formula, symmetry, functional, isobaric heat capacity Cp at 300 K (PBEsol) [J/(mol K)]
ThRu2P2, P-3m1, "PBEsol, quasi-harmonic to first order, at constant pressure, with the electrons' part, if any", 115.0
MoMnB2, Amm2, "PBEsol, quasi-harmonic to first order, at constant pressure, with the electrons' part, if any", 73.6
VRh2Al2, P4mm, "PBEsol, quasi-harmonic to first order, at constant pressure, with the electrons' part, if any", 115.0
KBaOs4P4, Cmmm, "PBEsol, quasi-harmonic to first order, at constant pressure", 229
Yb3AuIn3Ge2, "P-62m, no. 189", "PBEsol, quasi-harmonic to first order, at constant pressure, with the electrons' part, if any", 230.4
Th2Pd3Ge4, "Cmcm, no. 63", "PBEsol, quasi-harmonic to first order, at constant pressure, with the electrons' part, if any", 224.1
Pa2Os3Al9, "Cmcm, no. 63", "PBEsol, quasi-harmonic to first order, at constant pressure, with the electrons' part, if any", 318
Sc2Al, "P63/mmc, no. 194", "PBEsol, quasi-harmonic to first order, at constant pressure, with the electrons' part, if any", 72.9
YbPdTl, "P-62m, no. 189", "PBEsol, quasi-harmonic to first order, at constant pressure", 78.0
BaNb2O6, "Pbam, no. 55", "PBEsol, quasi-harmonic to first order, at constant pressure, with the electrons' part, if any", 177.3
BaB2C4, "Ama2, no. 40", "PBEsol, quasi-harmonic to first order, at constant pressure, with the electrons' part, if any", 85.4
NaMg4Tl4Pb, "P4/m, no. 83", "PBEsol, quasi-harmonic to first order, at constant pressure, with the electrons' part, if any", 258